Computed values

RhTaGe in Pnma, orthorhombic / r²SCAN+DMFT at 600 K with a fixed double counting, paramagnetic / paramagnet's gap by DMFT 0.0 eV / mass enhancement by DMFT 1.05 / electronic heat capacity coefficient γ by DMFT, per formula unit 1.0 mJ/(mol K²) / instantaneous local moment by DMFT 1.191 μB / lasting local moment by DMFT 0.01 μB
GaTiFe$_{2}$ in Fm-3m, cubic, double counting: fixed, kelvin: 600 / PBEsol+DMFT at 600 K with a fixed double counting, paramagnetic / paramagnet's gap by DMFT 0.0 eV / mass enhancement by DMFT 1.70 / electronic heat capacity coefficient γ by DMFT, per formula unit 22.7 mJ/(mol K²) / paramagnet's largest lasting local moment along one axis by DMFT 0.60 μB / largest instantaneous local moment along one axis by DMFT 1.85 μB
HfTiP in Pnma / r²SCAN+DMFT at 600 K with a fixed double counting, paramagnetic / paramagnet's gap by DMFT 0.0 eV / mass enhancement by DMFT 1.20 / electronic heat capacity coefficient γ by DMFT, per formula unit 6.7 mJ/(mol K²) / largest instantaneous local moment along one axis by DMFT 1.62 μB / paramagnet's largest lasting local moment along one axis by DMFT 0.20 μB
SnV$_{2}$Sc$_{2}$Ge in I4mm, tetragonal, double counting: fixed, bands: pbesol, kelvin: 600 / PBEsol+DMFT at 600 K with a fixed double counting, paramagnetic / paramagnet's gap by DMFT 0.0 eV / mass enhancement by DMFT 1.22 / electronic heat capacity coefficient γ by DMFT, per formula unit 23.5 mJ/(mol K²) / paramagnet's largest lasting local moment along one axis by DMFT 0.46 μB / largest instantaneous local moment along one axis by DMFT 1.97 μB
L21 CrRu$_{2}$Si, j: 0.45, double counting: fixed, bands: pbesol, kelvin: 600 / PBEsol+DMFT at 600 K with J = 0.45 eV and a fixed double counting, paramagnetic / paramagnet's gap by DMFT 0.0 eV / paramagnet's largest lasting local moment along one axis by DMFT 1.95 μB / largest instantaneous local moment along one axis by DMFT 2.47 μB
Ga$_{8}$CrTi$_{15}$ in P-6m2, hexagonal, double counting: fixed, bands: pbesol, kelvin: 600 / PBEsol+DMFT at 600 K with a fixed double counting, paramagnetic / paramagnet's gap by DMFT 0.0 eV / mass enhancement by DMFT 1.37 / electronic heat capacity coefficient γ by DMFT, per formula unit 106.7 mJ/(mol K²) / lasting local moment by DMFT 1.47 μB / instantaneous local moment by DMFT 2.67 μB
AlTi$_{4}$Sb$_{2}$ in I4/mcm, tetragonal / r²SCAN+DMFT at 600 K with a fixed double counting, paramagnetic / paramagnet's gap by DMFT 0.0 eV / mass enhancement by DMFT 1.37 / electronic heat capacity coefficient γ by DMFT, per formula unit 32.6 mJ/(mol K²) / largest instantaneous local moment along one axis by DMFT 1.66 μB / paramagnet's largest lasting local moment along one axis by DMFT 0.37 μB
AlZrCo$_{2}$ in Fm-3m, cubic / r²SCAN+DMFT at 600 K with a fixed double counting, paramagnetic / paramagnet's gap by DMFT 0.0 eV / largest instantaneous local moment along one axis by DMFT 1.41 μB / paramagnet's largest lasting local moment along one axis by DMFT 0.38 μB
Ti2VN3 in P2/c, double counting: following, kelvin: 600 / PBEsol+DMFT at 600 K, paramagnetic / paramagnet's gap by DMFT 0.0 eV
Ga$_{2}$Fe$_{3}$Mn$_{3}$ in Pmmm, orthorhombic / r²SCAN+DMFT at 600 K with a fixed double counting, paramagnetic / paramagnet's gap by DMFT 0.0 eV / largest instantaneous local moment along one axis by DMFT 3.16 μB / paramagnet's largest lasting local moment along one axis by DMFT 2.76 μB
MnOs3 in P63/mmc, j: 0.95, double counting: fixed, bands: r2scan, kelvin: 600 / r²SCAN+DMFT at 600 K with J = 0.95 eV and a fixed double counting, paramagnetic / paramagnet's gap by DMFT 0.0 eV / mass enhancement by DMFT 1.30 / electronic heat capacity coefficient γ by DMFT, per formula unit 9.8 mJ/(mol K²) / paramagnet's largest lasting local moment along one axis by DMFT 0.60 μB / largest instantaneous local moment along one axis by DMFT 2.22 μB
InCu$_{4}$Mn in P6$_{3}$mc, hexagonal, double counting: following, bands: r2scan, kelvin: 600 / r²SCAN+DMFT at 600 K, paramagnetic / paramagnet's gap by DMFT 0.0 eV / paramagnet's largest lasting local moment along one axis by DMFT 4.50 μB / largest instantaneous local moment along one axis by DMFT 4.57 μB
Al$_{8}$Mn$_{4}$Pr in I4/mmm, tetragonal / PBEsol+DMFT at 600 K with a fixed double counting, paramagnetic (remark: 4f levels left out; 4f moments left out) / paramagnet's gap by DMFT 0.0 eV / largest instantaneous local moment along one axis by DMFT 2.75 μB / paramagnet's largest lasting local moment along one axis by DMFT 2.16 μB
IrCoMnSi in F-43m, cubic, double counting: fixed, kelvin: 1200 / PBEsol+DMFT at 1200 K with a fixed double counting, paramagnetic / paramagnet's gap by DMFT 0.0 eV / paramagnet's largest lasting local moment along one axis by DMFT 3.40 μB / largest instantaneous local moment along one axis by DMFT 3.57 μB
Ti9O17 in Cm, u: 4.6, double counting: fixed, kelvin: 600 / r²SCAN+DMFT at 600 K with U = 4.6 eV and a fixed double counting, paramagnetic / paramagnet's gap by DMFT 0.0 eV / paramagnet's largest lasting local moment along one axis by DMFT 0.58 μB / largest instantaneous local moment along one axis by DMFT 1.30 μB
Zn$_{4}$Co$_{5}$Mn in P4/mmm, tetragonal, double counting: fixed, bands: r2scan, kelvin: 600 / r²SCAN+DMFT at 600 K with a fixed double counting, paramagnetic / paramagnet's gap by DMFT 0.0 eV / paramagnet's largest lasting local moment along one axis by DMFT 2.77 μB / largest instantaneous local moment along one axis by DMFT 3.14 μB
GaCr$_{4}$GeC$_{2}$ in P-6m2, hexagonal, double counting: fixed, bands: pbesol, kelvin: 600 / PBEsol+DMFT at 600 K with a fixed double counting, paramagnetic / paramagnet's gap by DMFT 0.0 eV / mass enhancement by DMFT 1.70 / electronic heat capacity coefficient γ by DMFT, per formula unit 31.8 mJ/(mol K²) / paramagnet's largest lasting local moment along one axis by DMFT 0.70 μB / largest instantaneous local moment along one axis by DMFT 2.09 μB
MnTc$_{2}$B in Cmcm, orthorhombic, double counting: fixed, kelvin: 600 / PBEsol+DMFT at 600 K with a fixed double counting, paramagnetic / paramagnet's gap by DMFT 0.0 eV / lasting local moment by DMFT 2.40 μB / instantaneous local moment by DMFT 2.91 μB
D022 VPd3 in I4/mmm, double counting: fixed, kelvin: 600 / PBEsol+DMFT at 600 K with a fixed double counting, paramagnetic / paramagnet's gap by DMFT 0.0 eV / mass enhancement by DMFT 1.70 / electronic heat capacity coefficient γ by DMFT, per formula unit 14.3 mJ/(mol K²) / paramagnet's largest lasting local moment along one axis by DMFT 0.90 μB / largest instantaneous local moment along one axis by DMFT 2.15 μB
Zr$_{2}$MnSe$_{4}$ in C2/m, monoclinic / PBEsol+DMFT at 600 K with a fixed double counting, paramagnetic / paramagnet's gap by DMFT 0.0 eV / largest instantaneous local moment along one axis by DMFT 4.10 μB / paramagnet's largest lasting local moment along one axis by DMFT 4.00 μB
In$_{11}$Ni$_{2}$Co$_{5}$ in C2, monoclinic, double counting: fixed, bands: pbesol, kelvin: 600 / PBEsol+DMFT at 600 K with a fixed double counting, paramagnetic / paramagnet's gap by DMFT 0.0 eV / mass enhancement by DMFT 2.16 / electronic heat capacity coefficient γ by DMFT, per formula unit 128.3 mJ/(mol K²) / paramagnet's largest lasting local moment along one axis by DMFT 0.93 μB / largest instantaneous local moment along one axis by DMFT 1.60 μB
Mo$_{3}$Ti$_{3}$B$_{4}$ in Amm2, orthorhombic / r²SCAN+DMFT at 600 K with a fixed double counting, paramagnetic / paramagnet's gap by DMFT 0.0 eV / mass enhancement by DMFT 1.10 / electronic heat capacity coefficient γ by DMFT, per formula unit 8.6 mJ/(mol K²) / instantaneous local moment by DMFT 1.704 μB / lasting local moment by DMFT 0.10 μB
CoLu$_{4}$Ge$_{8}$ in Pmm2, orthorhombic / PBEsol+DMFT at 600 K with a fixed double counting, paramagnetic / paramagnet's gap by DMFT 0.0 eV / mass enhancement by DMFT 1.08 / electronic heat capacity coefficient γ by DMFT, per formula unit 13.4 mJ/(mol K²) / instantaneous local moment by DMFT 1.36 μB / lasting local moment by DMFT 0.13 μB
GaTcV in I4mm, tetragonal / PBEsol+DMFT at 600 K with a fixed double counting, paramagnetic / paramagnet's gap by DMFT 0.0 eV / mass enhancement by DMFT 1.33 / electronic heat capacity coefficient γ by DMFT, per formula unit 11.1 mJ/(mol K²) / largest instantaneous local moment along one axis by DMFT 1.87 μB / paramagnet's largest lasting local moment along one axis by DMFT 0.38 μB
Fe6CoPt in Pm-3, double counting: fixed, bands: r2scan, kelvin: 600 / r²SCAN+DMFT at 600 K with a fixed double counting, paramagnetic / paramagnet's gap by DMFT 0.0 eV / paramagnet's largest lasting local moment along one axis by DMFT 1.96 μB / largest instantaneous local moment along one axis by DMFT 2.47 μB
Pb$_{2}$Mn$_{11}$As$_{6}$ in P-3m1, trigonal, double counting: fixed, kelvin: 600 / r²SCAN+DMFT at 600 K with a fixed double counting, paramagnetic / paramagnet's gap by DMFT 0.0 eV / paramagnet's largest lasting local moment along one axis by DMFT 3.98 μB / largest instantaneous local moment along one axis by DMFT 4.06 μB
Ti2Ni3Be in P63/mmc / PBEsol+DMFT at 600 K with a fixed double counting, paramagnetic / paramagnet's gap by DMFT 0.0 eV / mass enhancement by DMFT 1.29 / electronic heat capacity coefficient γ by DMFT, per formula unit 28.0 mJ/(mol K²) / instantaneous local moment by DMFT 1.672 μB / lasting local moment by DMFT 0.33 μB
Ga$_{2}$NiHf$_{6}$ in P-62m, hexagonal / r²SCAN+DMFT at 600 K with a fixed double counting, paramagnetic / paramagnet's gap by DMFT 0.0 eV / mass enhancement by DMFT 1.01
WTc2O7 in I-4m2, j: 0.9, double counting: following, bands: r2scan, kelvin: 600 / r²SCAN+DMFT at 600 K with J = 0.9 eV, paramagnetic / paramagnet's gap by DMFT 0.0 eV / paramagnet's largest lasting local moment along one axis by DMFT 0.85 μB / largest instantaneous local moment along one axis by DMFT 2.01 μB
Nb$_{5}$Si$_{3}$ in I4/mcm, tetragonal / PBEsol+DMFT at 600 K with a fixed double counting, paramagnetic / paramagnet's gap by DMFT 0.0 eV / mass enhancement by DMFT 1.09 / electronic heat capacity coefficient γ by DMFT, per formula unit 8.2 mJ/(mol K²) / largest instantaneous local moment along one axis by DMFT 1.72 μB / paramagnet's largest lasting local moment along one axis by DMFT 0.06 μB [measured: band gap 0 eV (metallic, no gap)]
Co$_{3}$Zr$_{3}$Ge$_{2}$As in P-62m, hexagonal, double counting: fixed, bands: pbesol, kelvin: 600 / PBEsol+DMFT at 600 K with a fixed double counting, paramagnetic / paramagnet's gap by DMFT 0.0 eV / mass enhancement by DMFT 1.69 / electronic heat capacity coefficient γ by DMFT, per formula unit 46.8 mJ/(mol K²) / paramagnet's largest lasting local moment along one axis by DMFT 0.51 μB / largest instantaneous local moment along one axis by DMFT 1.50 μB
Pd$_{3}$Ni$_{2}$Ba in P6/mmm, hexagonal, double counting: fixed, kelvin: 600 / PBEsol+DMFT at 600 K with a fixed double counting, paramagnetic / paramagnet's gap by DMFT 0.0 eV / paramagnet's largest lasting local moment along one axis by DMFT 0.90 μB / largest instantaneous local moment along one axis by DMFT 1.05 μB